First-principles data

monoclinic C$_9$H$_7$NO$_2$ (space group P2$_1$) by r2SCAN+rVV10 → calculated least direct gap 2.88 eV
orthorhombic calcium aluminum phosphide Ca$_3$AlP$_3$ (space group Pnma), Co$_\text{Al}$ center, in the growth that favours it most by r2SCAN with HSE06 band edges → formation energy with Fermi level in mid gap 0.98 eV